Computed values

compound, symmetry, system, functional, remark, result
calcium phosphide (CaP2), #14, electron transport, r2SCAN+SOC, "The undoped crystal's own electrons and holes change the coefficient by 10 μV/K or more up to 10¹⁸ per cm³ at 900 K, and the second set's often at heavier doping and lower temperature too. Those values hang on the gap, and on giving electrons and holes the same relaxation time. r2SCAN usually makes a gap too narrow. HSE06 gives these bands a gap of 1.52 eV", maximum S²σ/τ at 300 K 10 ×10¹⁰ W/(m K² s); maximum S²σ/τ at 600 K 28 ×10¹⁰ W/(m K² s); maximum S²σ/τ at 900 K 43 ×10¹⁰ W/(m K² s)
lanthanum zinc zirconium oxide (La2ZnZrO6), #148, -, DFT-r2SCAN, -, E_above_hull 57 meV/atom; E_coh 6.49 eV/atom; density 6.62 g cm⁻³
bridgmanite (MgSiO3), Pnma, "Cl on O's site, site 4c at 0.47 0.25 0.6", r2SCAN with HSE06 band edges, -, no. of unpaired e⁻ (charge +1) 0.00; no. of unpaired e⁻ (charge 0) 1
gadolinium copper oxide (GdCuO2), #194, at a pressure of 3 GPa, DFT-HSE06, -, lowest zone-center optical phonon frequency (negative if imaginary) 27.37 cm^-1
nitronium hexafluoroantimonate ((NO2)SbF6), #65, -, r2SCAN+rVV10, -, hole eff. mass (c direction) 6.7 mₑ; hole effective mass along a 7.2 mₑ; hole eff. mass (b direction) 16 mₑ
potassium actinium neptunium sulfide (K3AcNp2S6), #12, -, r2SCAN+rVV10, -, E_above_hull 6 meV/atom; E_coh 4.93 eV/atom; density 4.95 g cm⁻³; formation energy E_f calculated with spin–orbit coupling (SOC) -1.955 eV/atom
MnTiS3O12, #161, -, r2SCAN+U and HSE06, signs depend on the cell's orientation, piezoelectric stress coefficient e15 0.05 C/m²; piezoelectric stress coefficient e22 0.16 C/m²; piezoelectric stress coefficient e31 -0.06 C/m²; piezoelectric stress coefficient e33 -0.07 C/m²
lanthanum diphosphide (LaP2), #9, -, HSE06+SOC, -, "intrinsic thermopower along the most conductive direction at 600 K -422 μV/K; intrinsic thermopower along the most conductive direction at 900 K -443 μV/K; intrinsic thermopower along the second most conductive direction at 600 K -564 μV/K; intrinsic thermopower along the second most conductive direction at 900 K -490 μV/K; Seebeck coefficient α without doping (third most conductive axis, T = 600 K) -304 μV/K; Seebeck coefficient α without doping (third most conductive axis, T = 900 K) -409 μV/K"
magnesium silicon phosphide (MgSiP2), #33, "oxygen-on-phosphorus substitution, Wyck. 4a, frac. coords. 0.05 0.61 0.36, most defect-favoring growth limit", r2SCAN with HSE06 band edges, -, defect formation energy with E_F halfway between the VBM and CBM 2.06 eV
sillenite TiBi12O20, -, "fluorine-on-oxygen substitution, 8c site (0.19, 0.19, 0.19), most favorable growth conditions for this defect", r2SCAN with HSE06 band edges, -, defect formation energy with E_F halfway between the VBM and CBM -0.13 eV
ordered SrSi0.5Ge0.5N2, #82, -, r2SCAN+D3(BJ), doubtful, electron effective mass 1.36 mₑ
uranium molybdenum silicide (U2Mo3Si4), #14, -, DFT-r2SCAN, -, U 6d PDOS per atom integrated over occupied states 3.1; DOS-weighted average of E − E_F over occupied U 6d states -3.32 eV; U 5f PDOS per atom integrated over occupied states 2.9; DOS-weighted average of E − E_F over occupied U 5f states -0.78 eV; Mo 4d PDOS per atom integrated over occupied states 5.3; DOS-weighted average of E − E_F over occupied Mo 4d states -2.51 eV
Ag2MoO4, Fd-3m, -, DFT-r2SCAN, -, bulk modulus B_0 84 GPa
Y-Mg-Rh-Pt compound Y3Mg3RhPt2, #189, -, DFT-r2SCAN, -, reflectivity (450 nm) 46 %; reflectivity (550 nm) 50 %; reflectivity (633 nm) 58 %; reflectivity (650 nm) 61 %
Pr-Cd compound PrCd11, #221, -, DFT-r2SCAN, -, Pr 5d PDOS per atom integrated over occupied states 3.0; DOS-weighted average of E − E_F over occupied Pr 5d states -1.72 eV; Cd 4d PDOS per atom integrated over occupied states 10; DOS-weighted average of E − E_F over occupied Cd 4d states -9.30 eV
Sr-Y-Ga compound SrYGa3, #63, -, DFT-r2SCAN, -, maximum ρλ over the transport axes 80.3 ×10⁻¹⁶ Ω m²